Computed values

| Compound | Symmetry | System | Theory | Remark | Result |
|---|---|---|---|---|---|
| monoclinic LiCu₂BP₂O₈(OH)₂ | C2/c | - | r²SCAN | - | vibrational entropy (50 K) 14 J/(mol K); vibrational entropy (100 K) 59 J/(mol K); vibrational entropy (200 K) 164 J/(mol K); vibrational entropy (298 K) 257 J/(mol K); vibrational entropy (600 K) 482 J/(mol K); vibrational entropy (1000 K) 682 J/(mol K) |
| thallium dihydrogen phosphite (TlH2PO3) | Pna2$_1$, No. 33 | - | r²SCAN | - | vibrational entropy (50 K) 35.7 J/(mol K); vibrational entropy (100 K) 72.8 J/(mol K); vibrational entropy (200 K) 122.5 J/(mol K); vibrational entropy (298 K) 158.9 J/(mol K); vibrational entropy (600 K) 240.8 J/(mol K); vibrational entropy (1000 K) 313.6 J/(mol K) |
| Pd$_3$Sn with 2/5 of the Sn sublattice occupied by Bi | - | - | r²SCAN | - | volume change on forming from the elements -13.2 %; heat of formation -0.418 eV/atom; energy above competing phases 0.0068 eV/atom |
| CuNb3O8 | P21/c | - | r²SCAN | - | isochoric heat capacity (50 K) 36 J/(mol K); isochoric heat capacity (100 K) 97 J/(mol K); isochoric heat capacity (200 K) 185 J/(mol K); isochoric heat capacity (298 K) 230 J/(mol K); isochoric heat capacity (600 K) 277 J/(mol K); isochoric heat capacity (1000 K) 290 J/(mol K) |
| AuPt$_6$Rh | C2/m, No. 12 | - | r²SCAN | - | energy above hull 38 meV/atom; cohesive energy 5.34 eV/atom; states at Fermi level 1.16 per eV per atom; unenhanced Sommerfeld coefficient 21.92 mJ/(mol K²); density 19.78 g/cm³; formation energy with spin-orbit coupling 0.022 eV/atom |
| CoGePtSi | Pmc2$_1$, No. 26 | - | PBEsol+DMFT | - | electronic heat capacity coefficient γ 2.608 mJ/(mol K²) |
| ScZr3 | P63/mmc | - | r2SCAN, harmonic | - | ratio of the lowest phonon gap's upper edge to its lower (1 if there is no gap) by r2SCAN 1; zero-point energy by r2SCAN 27.0 meV per atom; vibrational entropy at 298 K by r2SCAN 142.8 J/(mol K) |
| Ge$_4$MoNb | C2/m, No. 12 | - | r²SCAN | - | energy above hull 65 meV/atom; cohesive energy 4.77 eV/atom; states at Fermi level 0.30 per eV per atom; unenhanced Sommerfeld coefficient 4.26 mJ/(mol K²); density 8.48 g/cm³ |
| STaTe | P2$_1$/m, No. 11 | - | r2SCAN+rVV10 | - | energy above hull 81 meV/atom; cohesive energy 5.41 eV/atom; states at Fermi level 0.47 per eV per atom; unenhanced Sommerfeld coefficient 3.36 mJ/(mol K²); density 7.71 g/cm³; formation energy with spin-orbit coupling -0.768 eV/atom |
| Y2Ru5InB2 | P4/mbm | - | r²SCAN | - | energy above hull 21 meV/atom; cohesive energy 5.88 eV/atom; states at Fermi level 0.84 per eV per atom; unenhanced Sommerfeld coefficient 19.9 mJ/(mol K²); density 9.24 g/cm³ |
| stibioclaudetite (SbAsO3) | P21/c | - | r2SCAN+rVV10 | - | isochoric heat capacity (50 K) 24.5 J/(mol K); isochoric heat capacity (100 K) 48.5 J/(mol K); isochoric heat capacity (200 K) 79.5 J/(mol K); isochoric heat capacity (298 K) 97.0 J/(mol K); isochoric heat capacity (600 K) 116.0 J/(mol K); isochoric heat capacity (1000 K) 121.5 J/(mol K) |
| NbV | Cmmm, No. 65 | - | PBEsol | - | lowest optical phonon at the zone centre (negative if imaginary) 149.0 cm⁻¹; mean linear thermal expansion coefficient at 300 K 8.076 10⁻⁶/K; mean Grüneisen parameter at 300 K 1.677; heat capacity at constant pressure at 300 K 49.58 J/(mol K); entropy at 298.15 K 65.00 J/(mol K) |
| CuNiP | P4/nmm, No. 129 | - | PBEsol+DMFT | - | electronic heat capacity coefficient γ 4.851 mJ/(mol K²) |
| (11$\bar{2}$0) AgAl$_4$Co$_2$ surface | R3m, No. 160 | 4.2 Å thick film | PBEsol+DMFT | - | electronic heat capacity coefficient γ 83.09 mJ/(mol K²) |
| tetragonal Y₂RuZnC | #123 | - | PBEsol+DMFT | - | electronic heat capacity coefficient γ 3.130 mJ/(mol K²) |
| MnV(PO4)2F2 | P-1 | - | r2SCAN+U | - | vibrational entropy (50 K) 13 J/(mol K); vibrational entropy (100 K) 52 J/(mol K); vibrational entropy (200 K) 143 J/(mol K); vibrational entropy (298 K) 224 J/(mol K); vibrational entropy (600 K) 414 J/(mol K); vibrational entropy (1000 K) 578 J/(mol K) |
| Cu$_2$GaY$_6$ | Immm, No. 71 | - | r²SCAN | - | energy above hull 27 meV/atom; cohesive energy 4.19 eV/atom; states at Fermi level 0.75 per eV per atom; unenhanced Sommerfeld coefficient 15.84 mJ/(mol K²); density 5.23 g/cm³ |
| Bi$_5$Pt$_2$Sr$_4$ | P2/m, No. 10 | - | r2SCAN+rVV10 | - | energy above hull 55 meV/atom; cohesive energy 3.79 eV/atom; states at Fermi level 0.39 per eV per atom; unenhanced Sommerfeld coefficient 10.2 mJ/(mol K²); density 8.70 g/cm³; formation energy with spin-orbit coupling -0.791 eV/atom |
| melt-quenched amorphous SiO$_2$–ZrO$_2$–TeO$_2$ (35 mol% SiO$_2$, 15 mol% ZrO$_2$, 50 mol% TeO$_2$) | - | - | r2SCAN+rVV10 | a learned potential made the glass | vibrational entropy at 300 K 2.39 k_B per atom; zero-point energy 77.5 meV/atom |
| Pt$_2$Rh$_7$ | P$\bar{3}$1m, No. 162 | - | PBEsol+DMFT | - | electronic heat capacity coefficient γ 36.531 mJ/(mol K²) |
| AlO$_4$W | C2/m, No. 12 | - | r2SCAN+U | - | vibrational entropy (50 K) 3.0 J/(mol K); vibrational entropy (100 K) 13.8 J/(mol K); vibrational entropy (200 K) 48.0 J/(mol K); vibrational entropy (298 K) 83.4 J/(mol K); vibrational entropy (600 K) 167.4 J/(mol K); vibrational entropy (1000 K) 238.8 J/(mol K) |
| Al$_3$N$_4$Sc | Cm, No. 8 | - | r2SCAN, harmonic, at constant volume | - | harmonic heat capacity at 298 K by r2SCAN 128.0 J/(mol K) |
| AsCaMgSbSr | Cmc2$_1$, No. 36 | - | PBEsol | - | lowest optical phonon at the zone centre (negative if imaginary) 56.12 cm⁻¹; mean linear thermal expansion coefficient at 300 K 13.07 10⁻⁶/K; mean Grüneisen parameter at 300 K 1.096; heat capacity at constant pressure at 300 K 120.45 J/(mol K); entropy at 298.15 K 186.15 J/(mol K) |
| Bi$_{12}$Pd$_4$Sr | Im$\bar{3}$, No. 204 | - | r2SCAN+rVV10 | - | energy above hull 17 meV/atom; cohesive energy 3.23 eV/atom; states at Fermi level 0.52 per eV per atom; unenhanced Sommerfeld coefficient 20.7 mJ/(mol K²); density 10.34 g/cm³; formation energy with spin-orbit coupling -0.234 eV/atom |
| IrLa$_6$Rh$_2$ | P2$_1$/c, No. 14 | - | r²SCAN | - | energy above hull 37 meV/atom; cohesive energy 5.22 eV/atom; states at Fermi level 1.03 per eV per atom; unenhanced Sommerfeld coefficient 21.78 mJ/(mol K²); density 7.30 g/cm³; formation energy with spin-orbit coupling -0.592 eV/atom |
| MgPd$_{12}$Zr$_3$ | P4/mmm, No. 123 | - | r²SCAN | - | energy above hull 0.0 meV/atom; cohesive energy 5.03 eV/atom; states at Fermi level 0.27 per eV per atom; unenhanced Sommerfeld coefficient 10.1 mJ/(mol K²); density 10.33 g/cm³ |
| PdPtZn6 | P4/mmm | - | r²SCAN | - | energy above hull 32 meV/atom; cohesive energy 2.70 eV/atom; states at Fermi level 0.27 per eV per atom; unenhanced Sommerfeld coefficient 5.04 mJ/(mol K²); density 10.34 g/cm³; formation energy with spin-orbit coupling -0.366 eV/atom |
| Hf$_2$Pt$_3$Rh | P4mm, No. 99 | - | PBEsol+DMFT | - | electronic heat capacity coefficient γ 10.122 mJ/(mol K²) |
| PrPd2O4 | I41/a | - | r²SCAN | - | energy above hull 0.0 meV/atom; states at Fermi level 0.55 per eV per atom; unenhanced Sommerfeld coefficient 9.10 mJ/(mol K²); density 7.78 g/cm³; net moment without 4f moments 0.31 μB per formula unit |
| Ga$_7$La$_2$Pt | P4mm, No. 99 | - | r²SCAN | - | energy above hull 0.0 meV/atom; cohesive energy 4.11 eV/atom; states at Fermi level 0.26 per eV per atom; unenhanced Sommerfeld coefficient 6.2 mJ/(mol K²); density 7.91 g/cm³; formation energy with spin-orbit coupling -0.764 eV/atom |
| Sr2CaRuO6 | Fm-3m | - | PBEsol+DMFT | not the ground state | electronic heat capacity coefficient γ 49.18 mJ/(mol K²) |
| CeLi$_2$Se$_4$Th | P2/m, No. 10 | - | r²SCAN | - | energy above hull 64 meV/atom; cohesive energy 4.70 eV/atom; states at Fermi level 0.54 per eV per atom; unenhanced Sommerfeld coefficient 10.16 mJ/(mol K²); density 5.87 g/cm³; formation energy with spin-orbit coupling -1.796 eV/atom |